Simulation summary

Ge0.875Sn0.125/Ge heterostructure grown on Ge(001)
functional: HSE06+SOC
calculated E_g(Ge): 0.716 eV